First-principles data

Calculations on PbPaUS₆ (#163) with HSE06 yield a theoretical least direct gap of 1.42 eV.
With r2SCAN+U, we obtain for Ni₃OF₅ (#31) a hole mass (along c) of 2.2 m_e, a hole mass (along a) of 3.8 m_e and a hole mass (along b) of 26 m_e.
Calculations on Cd₃O₂S (#9) with HSE06 yield a theoretical least direct gap of 1.15 eV, a density of 5.90 g/cm³ and an energy above competing phases of 52 meV/atom.
Calculations on ZrTiNi2Si2 (P-4m2) with HSE06 yield a volume of 15.0 Å³/atom.
Calculations on CaY₃As₄ (#13) with r2SCAN+rVV10 yield a formation energy of -1.64 eV/atom.
Calculations on NiCuAl (#63) with r²SCAN yield a unscreened plasma energy of free electrons of 6.20 eV, a least unscreened plasma energy over polarisations of 5.01 eV, a lowest plasmon of 16.89 eV, a plasmonic quality −ε1/ε2 at 633 nm of 0.84, a sunlight absorbed by an opaque piece of 34 % and a daylight through a 10 nm film of 44 %.
With r²SCAN, we obtain for EuCoOSe (#186) an interband ε2 (3 eV) of 1.8 and an interband ε2 (5 eV) of 6.5.
With HSE06+SOC, we obtain for n-type carriers in Cu₂HgSiSe₄ (#31) a Seebeck coefficient at 300 K (doping 1e+18 per cm³) of -229 μV/K, a Seebeck coefficient at 300 K (doping 1e+19 per cm³) of -82 μV/K and a Seebeck coefficient at 300 K (doping 1e+20 per cm³) of -24 μV/K.
Calculations on alpha-lithium aluminum hexahydride (temperature: 300) with HSE06 yield a lattice thermal conductivity in its best direction at 300 K by the Boltzmann equation in HSE06 of 6.16 W/(m K), a mean lattice thermal conductivity with one isotope of each element at 300 K by the Boltzmann equation in HSE06 of 6.18 W/(m K), a share of the heat-carrying phonons' scattering that is by four-phonon collisions at 300 K by the Boltzmann equation in HSE06 of 8.0 %, a free path beyond which half of the heat is carried at 300 K by the Boltzmann equation in HSE06 of 24.7 nm, a lattice thermal conductivity along a at 300 K by the Boltzmann equation in HSE06 of 6.14 W/(m K) and a lattice thermal conductivity along b at 300 K by the Boltzmann equation in HSE06 of 6.14 W/(m K).
With r²SCAN, we obtain for ordered CaHg₀.₇₅Cd₀.₂₅ (#166) a states at Fermi level with spin-orbit coupling of 0.54 per eV per atom.
With r²SCAN, we obtain for scrutinyite (lead dioxide) (absolute temperature 300 K) a lattice thermal conductivity (a) of 10 W/(m K), a lattice thermal conductivity (b) of 6.7 W/(m K) and a lattice thermal conductivity (c) of 9.3 W/(m K).
With r2SCAN+SOC, we obtain for electrons in Ba4Bi2O (I4mm) (remark: The undoped crystal's own electrons and holes change the coefficient by 10 μV/K or more up to 10¹⁸ per cm³ at 600 K and up to 10¹⁹ at 900 K, and the second set's often at heavier doping and lower temperature too. Those values hang on the gap, and on giving electrons and holes the same relaxation time. r2SCAN usually makes a gap too narrow. HSE06 gives these bands a gap of 0.49 eV) a Seebeck coefficient at 300 K (doping 1e+18 per cm³) of -311 μV/K, a Seebeck coefficient at 300 K (doping 1e+19 per cm³) of -138 μV/K, a Seebeck coefficient at 300 K (doping 1e+20 per cm³) of -45 μV/K and a Seebeck coefficient at 300 K (doping 1e+21 per cm³) of -34 μV/K.